Calculated properties

DFT (r2SCAN) run on LaP3O9·3H2O (P-6) finished: electronic permittivity = 2.53, ionic permittivity = 3.95, refractive index = 1.59, birefringence = 0.054, reflectance below the gap = 0.052, electronic polarisability = 19.4 Å³ per formula unit
r2SCAN+U and HSE06 run on MgO12V5 (P1, triclinic) finished: electronic permittivity = 4.29, ionic permittivity = 5.82, refractive index = 2.07, birefringence = 0.168, reflectance below the gap = 0.122, electronic polarisability = 30.1 Å³ per formula unit
hybrid DFT (HSE06) run on MgO6Pd3 (Cmmm, orthorhombic) finished: electronic permittivity = 9.06, refractive index = 3.01, birefringence = 0.447, reflectance below the gap = 0.251, electronic polarisability = 19.1 Å³ per formula unit
DFT (r2SCAN) run on In2MgN2 (R-3m, rhombohedral) finished: electronic permittivity = 9.01, ionic permittivity = 11.3, refractive index = 3.00, birefringence = 0.344, reflectance below the gap = 0.250, electronic polarisability = 12.6 Å³ per formula unit
hybrid DFT (HSE06) run on O6Po2Ti (Aea2, orthorhombic) finished: electronic permittivity = 5.69, lowest optical vibration at Γ = 60 cm⁻¹, highest vibration at Γ, with the longitudinal shift = 783 cm⁻¹
r2SCAN+U and HSE06 run on Ca3MnO6Zn (R-3c, rhombohedral) finished: electronic permittivity = 4.16, ionic permittivity = 10.8, refractive index = 2.04, birefringence = 0.119, reflectance below the gap = 0.117, electronic polarisability = 15.6 Å³ per formula unit
hybrid DFT (HSE06) run on GeNa2O4Zn (Pc, monoclinic) finished: electronic permittivity = 2.73, refractive index = 1.65, birefringence = 0.019, reflectance below the gap = 0.061, electronic polarisability = 9.24 Å³ per formula unit
hybrid DFT (HSE06) run on AgF6SbSe2 (C2/c, monoclinic) finished: electronic permittivity = 2.78, refractive index = 1.67, birefringence = 0.047, reflectance below the gap = 0.063, electronic polarisability = 16.2 Å³ per formula unit
hybrid DFT (HSE06) run on O4Y2Zn (C2/m, monoclinic) finished: electronic permittivity = 3.57, refractive index = 1.89, birefringence = 0.059, reflectance below the gap = 0.095, electronic polarisability = 10.8 Å³ per formula unit
r2SCAN+U and HSE06 run on CrLaO6Sb (Cc, monoclinic) finished: electronic permittivity = 4.19, ionic permittivity = 13.8, refractive index = 2.05, birefringence = 0.168, reflectance below the gap = 0.118, electronic polarisability = 14.8 Å³ per formula unit
DFT (r2SCAN) run on SrCa(SO4)2 (P-3m1) (remark: has imaginary modes) finished: electronic permittivity = 2.40, refractive index = 1.55, birefringence = 0.014, reflectance below the gap = 0.047, electronic polarisability = 13.5 Å³ per formula unit, highest polar longitudinal frequency = 1226 cm-1
r2SCAN+rVV10 and HSE06 run on NaCeSe2 (R-3m) finished: electronic permittivity = 5.30, ionic permittivity = 7.24, refractive index = 2.30, birefringence = 0.253, reflectance below the gap = 0.155, electronic polarisability = 15.4 Å³ per formula unit
hybrid DFT (HSE06) run on BiGaO3 (P4mm, tetragonal) finished: electronic permittivity = 5.06, refractive index = 2.25, birefringence = 0.239, reflectance below the gap = 0.148, electronic polarisability = 8.80 Å³ per formula unit
DFT (r2SCAN) run on F4MgZn (Pnc2, orthorhombic) finished: electronic permittivity = 2.19, ionic permittivity = 4.43, refractive index = 1.48, birefringence = 0.010, reflectance below the gap = 0.037, electronic polarisability = 4.48 Å³ per formula unit [measured: F4MgZn (phase not stated): refractive index = 1.4 (at 589 nm, middle principal value)]
DFT (r2SCAN) run on BaO3Sn2 (C2/c, monoclinic) finished: electronic permittivity = 5.40, ionic permittivity = 12.9, refractive index = 2.32, birefringence = 0.135, reflectance below the gap = 0.159, electronic polarisability = 17.8 Å³ per formula unit
r2SCAN and r2SCAN+rVV10 run on Ag2Se4SiSr (I222, orthorhombic) finished: electronic permittivity = 6.83, ionic permittivity = 5.92, refractive index = 2.61, birefringence = 0.282, reflectance below the gap = 0.199, electronic polarisability = 31.0 Å³ per formula unit
r2SCANh run on LaNbO4 (lanthanum niobate) (Cmc21, orthorhombic) finished: electronic permittivity = 4.72, lowest optical vibration at Γ = 17 cm⁻¹, highest vibration at Γ, with the longitudinal shift = 854 cm⁻¹
DFT (r2SCAN) run on Si14CP12H4 (Cm, monoclinic) finished: electronic permittivity = 6.90, lowest optical vibration at Γ = 16 cm⁻¹, highest vibration at Γ, with the longitudinal shift = 3154 cm⁻¹, polar coupling factor 1/ε∞ − 1/ε0 = 0.0124
hybrid DFT (HSE06) run on O9P3Ru (P-1, triclinic) finished: electronic permittivity = 2.66, refractive index = 1.63, birefringence = 0.110, reflectance below the gap = 0.057, electronic polarisability = 15.5 Å³ per formula unit
hybrid DFT (HSE06) run on tetragonal Ru2Si3 (P-4c2) finished: electronic permittivity = 17.9, refractive index = 4.23, birefringence = 0.290, reflectance below the gap = 0.381, electronic polarisability = 13.9 Å³ per formula unit
hybrid DFT (HSE06) run on valentinite (antimony trioxide) finished: electronic permittivity = 4.57, refractive index = 2.14, birefringence = 0.182, reflectance below the gap = 0.131, electronic polarisability = 11.1 Å³ per formula unit [measured: refractive index = 2.35 (orthorhombic, at 589 nm), size of the birefringence = 0.17 (valentinite, single crystal)]
r2SCAN and r2SCAN+rVV10 run on ZnBeTe2 (Pmn21) finished: electronic permittivity = 7.29, ionic permittivity = 1.86, refractive index = 2.70, birefringence = 0.034, reflectance below the gap = 0.211, electronic polarisability = 16.3 Å³ per formula unit
DFT (r2SCAN) run on Zr(C2O4)(OH)2 (C2/c) finished: electronic permittivity = 3.13, ionic permittivity = 4.39, refractive index = 1.77, birefringence = 0.205, reflectance below the gap = 0.077, electronic polarisability = 11.1 Å³ per formula unit
r2SCAN and r2SCAN+rVV10 run on InS3Y (Ama2, orthorhombic) finished: electronic permittivity = 5.07, ionic permittivity = 4.58, refractive index = 2.25, birefringence = 0.291, reflectance below the gap = 0.148, electronic polarisability = 18.7 Å³ per formula unit